{"formula": "monoclinic I4Rb2Zn", "sg": "P2_1/m, no. 11", "xc": "r2SCAN+rVV10", "electron band mass [m_e]": 0.47}
{"formula": "tetragonal FeIn2S4", "sg": "I-4, no. 82", "case": "(110)-plane biaxial strain: -0.5%", "xc": "PET-OMat-S (machine-learned potential)", "total energy per atom referenced to zero strain [meV per atom]": 0.237, "⟨σ∥⟩ (tension positive) [GPa]": -0.338}
{"formula": "Cs3Pa4O12", "sg": "Im-3m", "xc": "r2SCAN", "distance between the nearest protactinium and oxygen atoms [Å]": 2.19, "distance between the nearest cesium and oxygen atoms [Å]": 3.07}
{"formula": "orthorhombic GeS", "sg": "Pnma", "case": "O on S's site", "xc": "r2SCAN+rVV10 with HSE06 band edges", "emission FWHM at 300 K for hole capture in charge state -2 [eV]": 0.41}
{"formula": "rhombohedral AgBr6LiPb2", "sg": "R3, no. 146", "xc": "r2SCAN", "ρ [g/cm3]": 5.400, "avg. NN distance rNN [Å]": 2.812, "a-axis lattice constant [Å]": 7.398, "lattice parameter c [Å]": 19.63, "mean distance d_avg of the 4 nearest atoms from the Br site [Å]": 2.945}
{"formula": "trigonal Ba2N2O12Si6Sr", "sg": "P-3, no. 147", "xc": "r2SCAN", "centroid of the Ba-projected phonon DOS [cm-1]": 88, "centroid of the Sr-projected phonon DOS [cm-1]": 118, "centroid of the Si-projected phonon DOS [cm-1]": 584, "centroid of the O-projected phonon DOS [cm-1]": 493, "centroid of the N-projected phonon DOS [cm-1]": 705}
{"formula": "hexagonal NiTe2Y3Zr3", "sg": "P-62m, no. 189", "xc": "r2SCAN", "450 nm reflectance [%]": 43, "550 nm reflectance [%]": 41, "633 nm reflectance [%]": 51, "650 nm reflectance [%]": 51}
{"formula": "ZnNi2O4", "sg": "I41/a", "xc": "r2SCAN+U", "elastic stiffness constant C11 [GPa]": 288, "elastic stiffness constant C12 [GPa]": 113, "elastic stiffness constant C13 [GPa]": 165, "elastic stiffness constant C33 [GPa]": 249, "elastic stiffness constant C44 [GPa]": 97.3, "elastic stiffness constant C66 [GPa]": 49.1}
{"formula": "Ca2Au", "sg": "Cmce", "case": "+0.5% uniaxial strain along [100]", "xc": "PET-OMat-S (machine-learned potential)", "remark": "without LO-TO splitting", "maximum zone-center phonon frequency (no LO-TO splitting) [cm-1]": 169}
{"formula": "rhombohedral BiNaO6Sr3", "sg": "R-3c, no. 167", "case": "p-type conduction", "xc": "r2SCAN + SOC", "peak τ-scaled power factor σS²/τ at 300 K [×10¹⁰ W/(m K² s)]": 15, "peak τ-scaled power factor σS²/τ at 600 K [×10¹⁰ W/(m K² s)]": 20, "peak τ-scaled power factor σS²/τ at 900 K [×10¹⁰ W/(m K² s)]": 20}
{"formula": "monoclinic I4NaRb2Tl", "sg": "P2/m, no. 10", "xc": "r2SCAN", "electron band mass [m_e]": 0.54}
{"formula": "monoclinic Cd2SeTe3Zn2", "sg": "C2, no. 5", "case": "at 300 kelvin", "xc": "r2SCAN+rVV10", "size of cubic forces relative to harmonic forces in per cent for classical thermal motion": 23, "four-phonon scattering as a percentage of all scattering of heat-carrying phonons": 18, "coherence contribution to lattice thermal conductivity in percent": 2}
{"formula": "Na2CaHgSb2", "sg": "Pmc21", "xc": "r2SCAN shifted to the HSE06 gap + SOC", "long-wavelength refractive index": 3.73, "optical dielectric constant": 13.9, "refractive index at a wavelength of 589 nm": 4.07, "long-wavelength birefringence": 0.446, "birefringence at 589 nm": 0.374, "direct absorption onset at α = 1 μm⁻¹ [eV]": 0.36}
{"formula": "orthorhombic Fe5Ir7", "sg": "Cmmm, no. 65", "xc": "r2SCAN", "density of states at the Fermi energy including spin-orbit interaction [per eV per atom]": 0.74, "cohesive energy with SOC [eV per atom]": 5.71}
{"formula": "Y5Si3 on a 6H-SiC (0001) substrate", "xc": "r2SCAN with HSE06 band edges", "remark": "this method failed its lab check", "n-type barrier height [eV]": 0.85, "p-type barrier height [eV]": 2.06}
{"formula": "rhombohedral CaLa2NbO6", "sg": "R-3, no. 148", "xc": "r2SCAN", "B/G": 1.98, "longitudinal sound velocity [km s⁻¹]": 5.77, "shear wave velocity [km s⁻¹]": 3.17, "average sound velocity [km s⁻¹]": 3.53, "θ_Debye [K]": 434, "minimum phonon thermal conductivity [W/(m K)]": 1.1}
{"formula": "monoclinic N2S2", "sg": "P2_1/c, no. 14", "expt.": "formation enthalpy = 460 kJ/mol for S4N4 (monoclinic, 298 K)", "xc": "rev-vdW-DF2", "formation energy per atom [eV per atom]": 0.65}
{"formula": "monoclinic FO3SeY (010) surface", "sg": "P2_1/m, no. 11", "case": "10.5-Å-thick slab", "xc": "HSE06", "calculated band-gap energy [eV]": 5.38}
{"formula": "monoclinic CCrN5Nb5", "sg": "Pm, no. 6", "case": "hafnium-for-niobium substitution (site 2 of 5), on 1 of 10 sublattice sites", "xc": "HSE06", "remark": "not the ground state", "DOS within ~0.4 eV of EF [states/eV per atom]": 0.292, "spin polarisation in the vicinity of the Fermi level [%]": 0.29, "largest on-site spin moment [μ_B]": 2.919}
{"formula": "orthorhombic B2Co2Ga", "sg": "Immm, no. 71", "xc": "r2SCAN", "bulk modulus [GPa]": 196}
{"formula": "rhombohedral MnO8Pt3", "sg": "R-3m, no. 166", "xc": "r2SCAN+rVV10 shifted to the HSE06 gap", "long-wavelength refractive index": 2.64, "optical dielectric constant": 6.95, "refractive index at a wavelength of 589 nm": 2.83, "long-wavelength birefringence": 0.654, "birefringence at 589 nm": 0.779, "direct absorption onset at α = 1 μm⁻¹ [eV]": 2.71}
{"formula": "hexagonal Ba2Ga3Mg6", "sg": "P-62m, no. 189", "xc": "r2SCAN", "absorption cross section per unit volume of a small sphere in water from 400 to 700 nm [μm²/μm³]": 19, "absorption cross section per unit volume of a small sphere in water from 700 to 1350 nm [μm²/μm³]": 6.9}
{"formula": "orthorhombic Cl2IO2Tl", "sg": "Cmcm, no. 63", "xc": "r2SCAN+rVV10 shifted to the HSE06 gap", "calculated absorption threshold measured from the band-gap energy [eV]": 0.65, "direct absorption onset at α = 10 μm⁻¹ [eV]": 2.92, "direct contribution to the absorption coefficient at 589 nm [per μm]": 0.00, "ideal solar cell efficiency for a 0.5 μm thick absorber with direct absorption only [%]": 7.0}
{"formula": "demicheleite-(Br) (BiSBr)", "sg": "Pnma", "case": "+3.6% biaxial strain in the (010) plane", "xc": "r2SCAN+D3(BJ)", "maximum first-shell bond length around bismuth [Å]": 3.022, "out-of-plane strain normal to (010) [%]": -1.308}